DFT results

1. NaO3 [I4/mcm]: SevenNet-l3i5 (machine-learned potential) conventional cell volume 409.0 Å³, number of atoms in the cell 32